SrGe(PO4)2 [C2/m], holes by r2SCAN + SOC => maximum PF/τ at room temperature 16 ×10¹⁰ W/(m K² s), maximum PF/τ at 600 K 30 ×10¹⁰ W/(m K² s), maximum PF/τ at 900 K 38 ×10¹⁰ W/(m K² s)
tetragonal Ti2MnNiPd2Al2 [P-4m2] by DFT-r2SCAN => real part of the dielectric function at 633 nm 9.3, imaginary part of the dielectric function at 633 nm 23
Hg-1223 (Hg1223), for T = 300 K by DFT-r2SCAN => median speed of heat-carrying phonons along the lowest-κ direction 1.4 km/s, median lifetime of phonons carrying heat along the worst-conducting direction 34 ps
tetragonal Rb2GeCl5F [I4mm] by r2SCAN+rVV10 => average Bader volume of Rb 26.9 Å³, average Bader volume of Ge 8.1 Å³, average Bader volume of Cl 29.4 Å³, average Bader volume of F 18.3 Å³
monoclinic KTiSnCl6 [C2/c] by r2SCAN+U+rVV10 shifted to the HSE06 gap => long-wavelength refractive index 1.87, optical dielectric constant 3.50, index of refraction at 589 nm 1.96, double refraction at long wavelengths 0.139, birefringence Δn at 589 nm 0.212, direct absorption onset at α = 1 μm⁻¹ 2.58 eV
cubic Na6CaI8 [Fm-3m] by r2SCAN+rVV10 => formation enthalpy -1.55 eV per atom
tetragonal LiMgCdAlTe4 [I-4] by r2SCAN+rVV10 => modulus of rigidity 14 GPa, Young modulus 37 GPa
Li5SnAs3 [C2/c] by DFT-r2SCAN => DOS(EF) 0.10 per eV per atom
orthorhombic La2MgZnS5 [Cmc2_1], for T = 300 K by DFT-r2SCAN => 50% quantile of the κL-weighted phonon frequency distribution 47 1/cm, 90% quantile of the κL-weighted phonon frequency distribution 122 1/cm
monoclinic LiCrW2O8 [C2/c] by r2SCAN+U => elastic stiffness constant C46 -21.3 GPa
monoclinic SrIn2P2 [P2_1/m] by r2SCAN + SOC => r²SCAN energy gap with spin-orbit interaction 0.76 eV
tetragonal Mn2Co5GeB2 [P4/mbm] by DFT-r2SCAN => mean Bader charge on manganese atoms 0.82 e, mean Bader charge on cobalt atoms -0.16 e, mean Bader charge on germanium atoms 0.01 e, mean Bader charge on boron atoms -0.41 e
tetragonal CaCu9Ge4 [I4/mcm] by DFT-r2SCAN => maximum ρλ over the transport axes 30.5 ×10⁻¹⁶ Ω m²
orthorhombic Cs2AgPdO4 [Amm2] by r2SCAN shifted to the HSE06 gap => refractive index along the a axis at 589 nm 0.72, refractive index nb at 589 nm 1.62, real part of the refractive index for E ∥ c at 589 nm 2.20
monoclinic C18H30O24Zn3 [C2] by r2SCAN+rVV10 => O 2p orbital occupancy per atom 4.9, centroid of the occupied O 2p PDOS (E_VBM = 0) -3.59 eV
tetragonal HfZr2InC [P4/mmm] by DFT-r2SCAN => ε2^inter(0.5 eV) 12, ε2^inter(0.75 eV) 20, ε2^inter(1 eV) 19, ε2^inter(1.25 eV) 16, ε2^inter(1.5 eV) 14, ε2^inter(2 eV) 15
tetragonal Sr8Pd5Pt [I-4] by DFT-r2SCAN => maximum ρλ over the transport axes 34.3 ×10⁻¹⁶ Ω m²
tetragonal Y2MgPd3Ge4 [P-4m2] by DFT-r2SCAN => spectral reflectance R(λ) at 450 nm 46 %, spectral reflectance R(λ) at 550 nm 49 %, spectral reflectance R(λ) at 633 nm 51 %, spectral reflectance R(λ) at 650 nm 52 %
tetragonal CsOsIrP2 [I-4m2], Os-189 Mossbauer data by DFT-r2SCAN => δ(Os) relative to the ¹⁸⁹Ir source 0.42 mm/s
tetragonal Ta5Mo [P4/mmm] by PET-OMat-S (machine-learned potential) (remark: without LO-TO splitting) => highest phonon wavenumber at q = 0 (without LO–TO splitting) 201 1/cm
tetragonal Zr2PdAu [P4/mmm] by DFT-r2SCAN => density of states within about 0.4 eV of the Fermi energy 0.966 states/eV per atom
orthorhombic LaYMo2N6 [Pbcn] by DFT-r2SCAN => volume 15.5 Å³ per atom
rhombohedral TiSHCl [R3m], (0001) biaxial strain, ε = +1.6% by HSE06+D3 => calculated electronic band gap 2.09 eV
cubic TlAgMg2F6 [Fm-3m] by DFT-r2SCAN => distance to the convex hull 19 meV per atom, cohesion energy 4.27 eV per atom, density ρ 6.17 g/cc, heat of formation with spin-orbit effects included -2.886 eV per atom